Calculated properties

We ran r2SCAN+rVV10 on ZnSnAs$_{2}$ (space group P$\bar{4}$m2, tetragonal) and found that its isochoric heat capacity C$_{V}$ at T = 50 K is 32.8 J/(mol K), its isochoric heat capacity C$_{V}$ at T = 100 K is 64.4 J/(mol K), its isochoric heat capacity C$_{V}$ at T = 200 K is 88.0 J/(mol K), its isochoric heat capacity C$_{V}$ at T = 298 K is 94.0 J/(mol K), its isochoric heat capacity C$_{V}$ at T = 600 K is 98.4 J/(mol K) and its isochoric heat capacity C$_{V}$ at T = 1000 K is 99.2 J/(mol K). Measurements on ZnSnAs2 (I-42d) find a heat capacity of 96.4 J/(mol K).